Calculated properties

[r2SCAN+rVV10] cesium magnesium bromide (CsMgBr₃) in P6₃/mmc, #194: conventional cell volume (10 atoms) = 318.3 Å³
[HSE06+D3] HgTeSe₂ in C2/m, #12: conventional cell volume = 207.3 Å³, number of formula units Z = 2
[DFT-HSE06] Cu₂PbGeCl₆ in R-3, #148 (remark: doubtful: the cell's symmetry or starting geometry may have kept it from a lower structure): conventional cell volume (hexagonal axes) = 787.3 Å³, number of formula units Z = 3
[DFT-PBEsol] Ca₂Mg₃Ir in P6₃/mmc, #194: conventional cell volume = 272.6 Å³, number of formula units Z = 2
[DFT-PBEsol] Cd4HgTe2Se3 in Cm: conventional cell volume (20 atoms) = 613.1 Å³
[DFT-r2SCAN] Ba₇Ti₆O₁₉ in C2/m, #12: conventional cell volume = 924.2 Å³, number of atoms in the cell = 64
[DFT-PBEsol] Pd₇Al in I4/mmm, #139: conventional cell volume (16 atoms) = 229.8 Å³
[DFT-r2SCAN] half-Heusler HfRuSb: conventional cell volume (Z = 4) = 248.1 Å³
[MACE-MPA-0 (machine-learned potential)] MnCo₃PtNi₃ in P-4m2, #115: conventional cell volume (Z = 1) = 94.41 Å³
[PET-OMat-S (machine-learned potential)] delafossite YCuO₂ in R-3m, #166: conventional cell volume (hexagonal axes) = 186.7 Å³, number of formula units Z = 3
[DFT-PBEsol] Cu₃AsSe₄ in I-42m, #121: conventional cell volume (Z = 2) = 335.7 Å³
[DFT-r2SCAN] pyrophanite (manganese titanate) in R-3, #148: conventional cell volume (hexagonal axes) = 322.2 Å³, number of formula units Z = 6, volume per atom = 10.74 Å³
[DFT-r2SCAN] MnCoGa₄ in P4₂/mmc, #131: conventional cell volume = 184.3 Å³, number of formula units Z = 2
[DFT-r2SCAN] CaScPd₂Al₄ in Amm2, #38: conventional cell volume = 293.1 Å³, number of formula units Z = 2
[PET-OMat-S+D3(BJ) (machine-learned potential)] zinc-blende CdS in F-43m: conventional cell volume = 201.5 Å³, number of formula units Z = 4
[DFT-PBE] MgSnTa₂O₈ in Amm2, #38: conventional cell volume (Z = 2) = 339.0 Å³
[DFT-r2SCAN] Fe9Co4Si3 in Fm-3m: conventional cell volume (128 atoms) = 1417 Å³
[PET-OMat-S (machine-learned potential)] CdHgS2 in Cm: conventional cell volume = 638.1 Å³, number of formula units Z = 6
[DFT-r2SCAN] YMgAuO₃ in P2₁/c, #14: conventional cell volume (Z = 4) = 343.7 Å³
[PET-OMat-S (machine-learned potential)] rhombohedral BaTiO3 in R3m: conventional cell volume (hexagonal axes) = 203.5 Å³, number of atoms in the cell = 15
[DFT-r2SCAN] Sr₂GaP₂O₈F₂ in P2₁/c, #14: conventional cell volume (60 atoms) = 768.1 Å³
[SevenNet-l3i5 (machine-learned potential)] rock-salt ScSb in Fm-3m: conventional cell volume = 204.7 Å³, number of formula units Z = 4
[vdW-DF3-opt2] C49 zirconium disilicide: conventional cell volume (12 atoms) = 199.9 Å³
[DFT-r2SCAN] Ti10RhSb5 in I422: conventional cell volume (32 atoms) = 577.6 Å³
[DFT-HSE06] Ag2AlGaO4 in P2/m: conventional cell volume (8 atoms) = 92.27 Å³
[PET-MAD-S 1.6 (machine-learned potential)] rock-salt ScN in Fm-3m: conventional cell volume = 89.85 Å³, number of atoms in the cell = 8
[DFT-r2SCAN] delafossite LuAgO₂: conventional cell volume (hexagonal axes, Z = 3) = 188.8 Å³
[DFT-r2SCAN] CsCaPd2H4 in P4/mmm: conventional cell volume = 116.9 Å³, number of formula units Z = 1, volume per atom = 14.61 Å³
[EAM (force field)] β1-Cu₃Al in Fm-3m, #225: conventional cell volume (16 atoms) = 211.5 Å³
[PET-OMat-S (machine-learned potential)] YCu₂P₂ in P4/nmm, #129: conventional cell volume = 157.4 Å³, number of atoms in the cell = 10, volume per atom = 15.74 Å³
[DFT-r2SCAN] ThCu₂Pb₂ in P4/nmm, #129: conventional cell volume (10 atoms) = 222.2 Å³
[r2SCAN+rVV10] HfSnS₃ in Pnma, #62: conventional cell volume (20 atoms) = 473.8 Å³, volume per atom = 23.69 Å³